Simulation summary

Calculations on Rb$_2$ZrSi$_2$O$_7$ (P2$_1$/m) with r²SCAN shifted to the HSE06 gap yield a refractive index for 589 nm light polarised at an angle of 29° to the a-axis of 1.69, a n (E ∥ b, λ = 589 nm) of 1.72 and a refractive index at 589 nm at 47° to the c axis of 1.73.
Calculations on PdAgAu2Sn6 (P21/c) with r2SCAN yield a density of electronic states at ε$_F$ of 0.39 per eV per atom.